Simulation summary

With r2SCAN+rVV10, we obtain for P42/nmc Nb4O5(101) on P21/c GeS2(001) (remark: this method failed a lab check: work of separation) a work of interfacial separation of 1.44 J m-2.

Calculations on VNiRuPt intermetallic (Pmmm) with r2SCAN yield a bulk elastic modulus of 225 GPa.

With HSE06 with spin–orbit coupling, we obtain for p-type conduction in lanthanum copper selenide LaCuSe2 (P21/c) a maximum S²σ/τ at 300 K of 4.3 ×10¹⁰ W/(m K² s), a maximum S²σ/τ at 600 K of 14 ×10¹⁰ W/(m K² s) and a maximum S²σ/τ at 900 K of 24 ×10¹⁰ W/(m K² s).

With r2SCAN, we obtain for TiRh5In4 intermetallic (P4/mmm) an electronic DOS at the Fermi energy of 0.47 per eV per atom.

Calculations on Ag incorporated on the In sublattice (Ag_In) in PdAu5In2 intermetallic (Pbam) (substitution level 1/8) with HSE06 yield a density of electronic states g(E) within roughly 0.4 eV on either side of the Fermi level of 0.278 states/eV per atom.

With LDA, we obtain for the (110) facet of calcium gold tin nitride Ca4AuSnN2 (Amm2) (7.1 Å thin film) a surface energy per unit area of 1.35 J m-2.

With r2SCAN, we obtain for the (001) facet of zirconium cobalt germanide Zr3CoGe2 (Pnma) (10.4 Å thin film) an average nearest-neighbour interatomic distance of 2.535 Å, a film thickness t from the outermost nuclear positions of 9.150 Å and a shortest interatomic distance of 2.343 Å.

Calculations on Fm-3m Ag(110) on R-3m NaYS2(10-14), fit 4 with r2SCAN+rVV10 (remark: this method failed a lab check: work of separation) yield a work of interfacial separation of 0.958 J m-2.

Calculations on Ca6AgGa2 intermetallic (P42/mnm) with r2SCAN yield an average QTAIM atomic volume of Ca of 18.2 Å^3, an average QTAIM atomic volume of Ag of 36.1 Å^3 and an average QTAIM atomic volume of Ga of 59.6 Å^3.

Calculations on the cobalt tantalum selenide Co3Ta4Se12 (P-1) with r2SCAN+rVV10 yield an energy above the convex hull of 0.0 meV/atom, an atomisation energy per atom of 4.99 eV atom⁻¹, a calculated density of 7.64 g/cm3 and a formation energy per atom including spin-orbit coupling of -0.734 eV atom⁻¹.

With r2SCAN+rVV10, we obtain for C12H13ClN2O4 (P21) an a-axis electron effective mass of 2.8 m0, an effective electron mass in the b direction of 8.9 m0 and an effective electron mass along c* of 22 m0.

With r2SCAN+rVV10 with HSE06 band edges, we obtain for S vacancy in Ag2CdSnSe2S2 (Fmm2) (remark: further charges may be stable) a transition level (0/+2) above Ev of 0.12 eV and a transition level (0/+2) below Ec of 0.78 eV.

With G₀W₀@r2SCAN, we obtain for As1 B1 Ba1 O5 (P3121) a theoretical Eg^G₀W₀ of 7.27 eV.

With r2SCAN, we obtain for Cr2Al intermetallic (I4/mmm) a one-dimensional r.m.s. amplitude of vibration of chromium atoms at 0 K of 0.039 Å and a one-dimensional r.m.s. amplitude of vibration of aluminum atoms at 0 K of 0.047 Å.

With r2SCAN, we obtain for the palladium gallium sulfide Pd8Ga2S (C2/m) an average QTAIM atomic volume of Pd of 16.0 Å^3, an average QTAIM atomic volume of Ga of 11.2 Å^3 and an average QTAIM atomic volume of S of 13.5 Å^3.

With r2SCAN, we obtain for Mg8PtSn2 (Immm) an electronic DOS at the Fermi energy of 0.28 per eV per atom.

Calculations on the calcium copper iridium oxide Ca2CuIrO6 (P-1) with r2SCAN yield an elastic tensor component C11 of 234 GPa, an elastic tensor component C12 of 108 GPa, an elastic tensor component C13 of 101 GPa, an elastic tensor component C22 of 216 GPa, an elastic tensor component C23 of 105 GPa and an elastic tensor component C33 of 119 GPa.

With HSE12s, we obtain for the magnesium scandium tin nitride MgSc2SnN4 (I-42m) (remark: without LO-TO splitting) a maximum zone-center phonon frequency (no LO-TO splitting) of 673 cm-1.

With WC, we obtain for the gallium aluminum phosphide Ga2AlP3 (Cm) (-1% equibiaxial strain in (010)) (remark: doubtful) an average electron effective mass of 0.28 m0.

With r2SCAN+rVV10, we obtain for the manganese aluminum germanide Mn2AlGe (I4mm) (under uniaxial strain of +2% in the [110] direction, other dimensions fixed) a Fermi-surface average of vF of 2.047 10⁵ m/s, a strain energy per atom of 4.904 meV/atom and a uniaxial stress (tension positive) of 5.861 GPa.

With r2SCAN+rVV10, we obtain for P-3m1 SrZn2As2(0001) on an I-42d AgAlTe2(110) substrate a work of interfacial separation of 0.43 J m-2, a d_min (film–substrate) of 2.55 Å and an interfacial dipole of -0.43 eV.

With HSE06, we obtain for the lanthanum palladium oxide La2PdO2 (I4/mmm) an ion-clamped dielectric constant of 15.6, an optical refractive index of 3.95, a n_max − n_min of 1.835, a reflectivity below the band gap of 0.355 and an αe of 20.5 Å³ per formula unit.

Calculations on the tin carbide Sn2C (Fm-3m) with RPA@r2SCAN yield a ΔEf of 1.39 eV atom⁻¹.

With MACE-MPA-0 (machine-learned potential), we obtain for Br1 Cl1 O2 Sr2 Zn1 (I4mm) (remark: without LO-TO splitting) a maximum zone-center phonon frequency (no LO-TO splitting) of 456 cm-1.